Simulation summary

compound & space group & functional & remark & V/N [Å³ per atom] \\
\hline
monoclinic CdMgSTe₃Zn₂ & Cm & r2SCAN & - & 28.7 \\
RbLiAuBr4 & Pmmm & PBEsol & - & 30.5 \\
trigonal Cl₆Ga₃Hf₆InN₆ & P3̄ & r²SCAN+rVV10 & - & 18.6 \\
orthorhombic AsGa₄N₂Sb & Pmm2 & TM & doubtful: the cell isn't fully relaxed & 17.8 \\